First-principles data

[r²SCAN] ordered Ge0.5Si0.5 (space group Pmma), at 300 K: 50% thermal conductivity accumulation frequency at 100 nm grain size = 108 cm^-1, 90% thermal conductivity accumulation frequency at 100 nm grain size = 230 cm^-1
[r²SCAN+rVV10] Sr3AsP (space group P2_1/c), at 300 K: 50% thermal conductivity accumulation frequency at 100 nm grain size = 45 cm^-1, 90% thermal conductivity accumulation frequency at 100 nm grain size = 137 cm^-1
[r²SCAN] γ-B, at 300 K: 50% thermal conductivity accumulation frequency at 100 nm grain size = 224 cm^-1, 90% thermal conductivity accumulation frequency at 100 nm grain size = 435 cm^-1
[r²SCAN+U] AgFeO2 (space group C2/c), at 300 K: 50% thermal conductivity accumulation frequency at 100 nm grain size = 112 cm^-1, 90% thermal conductivity accumulation frequency at 100 nm grain size = 260 cm^-1